According to r2SCAN+D3(BJ), Bi1 Cl1 Cu1 P1 (P3m1) has a cell volume V (4 atoms) of 85.54 Å³. According to RPBE, cubic SrCl2 has a cell volume V (12 atoms) of 374.2 Å³ and a volume per atom of 31.19 Å³. At the PET-OMat-S (machine-learned potential) level, lithium bismuth fluoride (LiBiF6) (R-3) shows a cell volume V (hexagonal axes, 24 atoms) of 361.2 Å³. At the r2SCAN+rVV10 level, B14 Cl18 Lu6 O21 (P1) shows a cell volume V (59 atoms) of 1055 Å³ and a volume per atom of 17.88 Å³. According to r2SCAN meta-GGA, Ca2 Cl3 N1 Na2 (R-3m) has a cell volume V (hexagonal axes, 48 atoms) of 963.4 Å³. According to r2SCAN+rVV10, P2 S6 Sn2 (P-1) has a cell volume V (Z = 2) of 497.6 Å³. According to HSE06 hybrid DFT, TaZr2Mo5 (I4/mmm) has a cell volume V (Z = 2) of 273.1 Å³ and a volume per atom of 17.07 Å³. According to PBE+U, barium iron manganese oxide (Ba3Fe2Mn3O12) (P-62m) has a cell volume V (20 atoms) of 306.6 Å³. According to DFT-LDA, Ge1 Sb4 Sn1 Te8 (R-3m) has a cell volume V (hexagonal axes) of 1280 Å³ and a number of formula units Z of 3. At the HSE06 hybrid DFT level, Ba1 Ge2 O12 Sr3 Ti2 (Pn-3m) shows a cell volume V of 462.4 Å³ and a number of formula units Z of 2. According to vdW-DF-cx, Bi2SeS3 (Cmc21) has a cell volume V of 597.1 Å³, a number of formula units Z of 4 and a volume per atom of 24.88 Å³. At the PET-OMAD-S (machine-learned potential) level, PtSi (Fm-3m) shows a cell volume V of 124.1 Å³ and a number of formula units Z of 4. At the r2SCAN meta-GGA level, Al12 O24 Se2 Sr7 W1 (Cm) shows a cell volume V (Z = 2) of 1600 Å³. According to r2SCAN meta-GGA, the W-Ag compound WAg (P4/nmm) has a cell volume V of 134.7 Å³ and a number of formula units Z of 4. At the vdW-DF3-opt2 level, ilmenite-type NaBiO3 shows a cell volume V (hexagonal axes) of 435.9 Å³, a number of formula units Z of 6 and a volume per atom of 14.53 Å³. At the DFT (PBE) level, Mn2Co (I4/mmm) shows a cell volume V of 67.86 Å³ and a number of formula units Z of 2. According to HISS, strontium copper germanide (SrCuGe3) (I4mm) has a cell volume V (10 atoms) of 199.3 Å³. According to r2SCAN+rVV10, Sb2 Se4 Si1 (R-3m) has a cell volume V (hexagonal axes) of 527.6 Å³ and a number of atoms in the cell of 21. According to r2SCAN+U, Co3O2(BO3) ludwigite has a cell volume V (36 atoms) of 331.6 Å³. According to r2SCAN+rVV10, barium palladium phosphide (BaPd2P) (I4_1/amd) has a cell volume V (16 atoms) of 408.0 Å³. At the r2SCAN meta-GGA level, lutetium titanium oxide (Lu4Ti3O12) (R-3) shows a cell volume V (hexagonal axes, 57 atoms) of 634.7 Å³ and a volume per atom of 11.14 Å³. At the HSE06 hybrid DFT level, thulium sulfide (Tm2S3) (Ia-3) shows a cell volume V (80 atoms) of 1953 Å³. According to r2SCAN+U, TiV2O7 (Pa-3) has a cell volume V (Z = 4) of 630.8 Å³ and a volume per atom of 15.77 Å³. According to DFT (PBEsol), S1 Te2 Y6 (C2/m) (remark: doubtful: the cell's symmetry or starting geometry may have kept it from a lower structure) has a cell volume V (18 atoms) of 519.8 Å³. At the DFT (PBEsol) level, Pd2Zn3 (R-3m) shows a cell volume V (hexagonal axes, Z = 3) of 207.3 Å³. According to HSE06 hybrid DFT, lanthanum rhodium zinc germanide (La2Rh4ZnGe3) (P-4m2) has a cell volume V of 183.9 Å³ and a number of atoms in the cell of 10. According to DFT-LDA, the Mo-Pt compound Mo3Pt (Pm-3m) has a cell volume V of 59.13 Å³ and a number of formula units Z of 1. According to SevenNet-l3i5 (machine-learned potential), tantalum vanadium carbide (TaVC2) (P-6m2) has a cell volume V (4 atoms) of 42.10 Å³. At the DFT (PBE) level, rock salt ZrC (Fm-3m) shows a cell volume V (8 atoms) of 104.5 Å³ and a volume per atom of 13.06 Å³. According to r2SCAN+rVV10, Ca2 La4 N2 Sb3 (I4/mmm) has a cell volume V of 623.7 Å³ and a number of atoms in the cell of 22. At the HSE12 level, ZrGe (Cmcm) shows a cell volume V of 148.0 Å³ and a number of atoms in the cell of 8. According to r2SCAN meta-GGA, ScTeS (Immm) has a cell volume V (Z = 4) of 283.2 Å³.